crystal	symmetry	functional	result
Tl4CaCdO8	R3m	r²SCAN	cell volume V (hexagonal axes, 42 atoms) 646.4 Å³; volume per atom 15.39 Å³
HfGaInZnN4	Pm	SCAN+rVV10	unit cell volume 106.4 Å³; number of formula units Z 1